SnPb2MgTe4 [P2/m] by HISS => calculated band gap 0.5 eV
cotunnite-type SnCl2 [Pnma], on the r2SCAN+rVV10 structure by G₀W₀@r²SCAN => calculated band gap 4.8 eV [observed: band gap 3.9 eV]
SrIn2O4 [P21] by HSE06 => calculated band gap 2.8 eV [observed: SrIn2O4 (tunnel structure, Pnma): band gap 3.6 eV]
Rb6Sn5I6F10 [C2/m] by HSE06 => calculated band gap 2.1 eV